Computed values

According to DFT-LDA, RuNiCu4 (P4/mmm) has a cell volume V of 67.41 Å³ and a number of atoms in the cell of 6.
At the DFT (PBE) level, CsCl-type IrAl shows a cell volume V (2 atoms) of 27.43 Å³.
At the r2SCAN meta-GGA level, YCuSn (P4/nmm) shows a cell volume V of 132.0 Å³, a number of atoms in the cell of 6 and a volume per atom of 22.00 Å³.
According to DFT (PBEsol), La2LuAlO6 (C2/m) has a cell volume V (Z = 2) of 251.8 Å³.
At the DFT (PBEsol) level, Li2BeSi (F-43m) shows a cell volume V of 185.2 Å³ and a number of atoms in the cell of 16.
According to r2SCAN meta-GGA, NaAgO2 (Cmcm) has a cell volume V (Z = 4) of 229.4 Å³.
According to MACE-MPA-0 (machine-learned potential), Co2Pt2GaGe (P-6m2) has a cell volume V of 83.52 Å³ and a number of formula units Z of 1.
At the r2SCAN meta-GGA level, Hf5Sn2C4 (P-3m1) shows a cell volume V (11 atoms) of 179.4 Å³.
According to BEEF-vdW, HfZr2Pt3Zn3 (Amm2) has a cell volume V (18 atoms) of 320.0 Å³.
According to r2SCAN meta-GGA, Mg2BeO3 (Cmc2_1) has a cell volume V (48 atoms) of 418.6 Å³.
According to r2SCAN meta-GGA, alpha-dilithium oxide has a cell volume V (Z = 4) of 95.64 Å³ and a volume per atom of 7.970 Å³.
At the PET-OMat-S+D3(BJ) (machine-learned potential) level, gallium chloride (C2/m) shows a cell volume V (Z = 4) of 373.0 Å³ and a volume per atom of 23.31 Å³.
At the DFT-LDA level, Rb2SnHg2Te4 (C2/m) shows a cell volume V of 599.3 Å³ and a number of atoms in the cell of 18.
According to r2SCAN+D3(BJ), GaAsSiS (P3m1) has a cell volume V of 89.04 Å³ and a number of formula units Z of 1.
At the r2SCAN meta-GGA level, EuFe2Si2 (I4/mmm) shows a cell volume V of 163.1 Å³ and a number of formula units Z of 2.
At the HISS level, LiCu3TiTe4 (P-43m) shows a cell volume V of 228.9 Å³ and a number of atoms in the cell of 9.
At the DFT (PBEsol) level, PbCd2SSe2 (P-3m1) shows a cell volume V (Z = 1) of 139.9 Å³ and a volume per atom of 23.32 Å³.
According to r2SCAN meta-GGA, Ba3VN3 (Cmcm) has a cell volume V (28 atoms) of 606.3 Å³.
At the HSE06 hybrid DFT level, Ag5Cu3 (P4/mmm) shows a cell volume V of 124.9 Å³, a number of atoms in the cell of 8 and a volume per atom of 15.61 Å³.
At the SevenNet-l3i5 (machine-learned potential) level, Nb4InC2Te (P-6m2) shows a cell volume V of 131.7 Å³, a number of atoms in the cell of 8 and a volume per atom of 16.47 Å³.
At the r2SCAN+rVV10 level, C21H16O3 (P2_1) shows a cell volume V (80 atoms) of 708.0 Å³.
According to r2SCAN+U, MnO(OH)2 (Cc) has a cell volume V of 174.0 Å³, a number of formula units Z of 4 and a volume per atom of 7.250 Å³.
According to DFT-LDA, Se2S (C2) has a cell volume V of 132.4 Å³ and a number of atoms in the cell of 6.
According to HSE06+D3, Sr(IO3)2 (R-3) has a cell volume V (hexagonal axes, Z = 3) of 442.3 Å³.